CaIr4Si3 [P4/mmm], 193Ir Mössbauer spectrum / r2SCAN / isomer shift against Ir metal (Ir): -0.17 mm/s
Au9AgIn2 [P4/mmm], neutral Au vacancy (site 4 of 4), 24-atom cell, from the pure elements / r2SCAN+SOC (remark: doubtful: it includes the strain energy of another functional's geometry) / defect formation energy: 0.4 eV
magnesium oxide / RPBE / isotropic shear modulus: 109 GPa / isotropic Young's modulus: 259 GPa / isotropic Poisson's ratio: 0.189 / elastic constant C11: 243 GPa / elastic constant C12: 86.6 GPa / elastic constant C13: 86.6 GPa; vs expt.: shear modulus 130.3 GPa (periclase, 298 K, isotropic average), Young's modulus 332 GPa (Kodak Irtran 5), Poisson's ratio 0.18 (cubic), C11 297.1 GPa (rock salt, single crystal, 293 K), C12 95.1 GPa (periclase, single crystal, 298 K)
RbCrSnS4 [Pm] / r2SCAN+rVV10 / quadrupole coupling size (Cr): 1.83 MHz / highest NQR line (Cr): 0.926 MHz / field gradient Vzz (Sn): -2.26 ×10²¹ V/m² / field gradient's asymmetry (Sn): 0.39
LiNaAlGaS₄ [I4̄] / PBEsol / energy of formation: -1.1 eV/atom
HfRh₄In₃ [I4/mmm] / r2SCAN / bulk modulus: 178 GPa
Cs₄V₂O₃(SO₄)₄ [P1̄] / r2SCAN / energy above hull: 0.0 meV/atom / cohesive energy: 4.69 eV/atom / density: 3.44 g/cm³
Mg3Co4Ga [P4/mmm], on the lattice of Mg3Rh4Ga / MACE-MPA-0 (machine-learned potential) / bulk modulus: 54 GPa
Fe₃Cu [P4/mmm], keeping the Fe₃Ir lattice / PBEsol+SOC / density of states within about 0.2 eV of the Fermi level: 0.802 states/eV per atom / largest spin moment on one atom: 2.584 μB / largest orbital moment on one atom, in size: 0.051 μB
CaRh₃B₂ [P6/mmm] / r2SCAN / phonon energy below which half of the resistivity at 77 K lies: 16 meV
SrScPt₂Zn [I4̄m2] / r2SCAN / interband ε2 (3 eV): 11 / interband ε2 (5 eV): 7.9
SrMg2Cu4 [I4/mcm] / r2SCAN / interband ε2 (0.5 eV): 84 / interband ε2 (0.75 eV): 42 / interband ε2 (1 eV): 29 / interband ε2 (1.25 eV): 19 / interband ε2 (1.5 eV): 14 / interband ε2 (2 eV): 8.3
Ba₂Pt₄In₃Sn [P4̄m2] / r2SCAN / mean Bader charge (Ba): 1.33 e / mean Bader charge (Pt): -1.20 e / mean Bader charge (In): 0.57 e / mean Bader charge (Sn): 0.44 e
CsZnFe₂Cl₈ [C2/m] / r2SCAN+U+rVV10 / field gradient Vzz (Cs): -7.15 ×10²¹ V/m² / field gradient's asymmetry (Cs): 0.76 / quadrupole coupling size (Cs): 0.593 MHz / highest NQR line (Cs): 0.119 MHz / field gradient Vzz (Zn): -1.78 ×10²¹ V/m² / field gradient's asymmetry (Zn): 0.40
Pd₅Sb [C2/m] / r2SCAN / field gradient Vzz (Sb): -4.04 ×10²¹ V/m² / field gradient's asymmetry (Sb): 0.26 / quadrupole coupling size (Sb): 53.1 MHz / highest NQR line (Sb): 15.7 MHz
Na₄Bi₃InS₈ [R3̄m] / r2SCAN / energy of formation: -0.9 eV/atom